Simulation summary

crystal & space group & theory & refractive index at 589 nm (across c) & refractive index at 589 nm (along c) \\
\hline
trigonal Rb$_{2}$Cd$_{2}$Si$_{2}$O$_{7}$ & P$\bar{3}$1m, trigonal & r2SCAN shifted to the HSE06 gap & 1.79 & 1.77 \\